When antifluorite OsK₂Br₆ is calculated with LDA, the total magnetic moment per formula unit is 2.00 μB.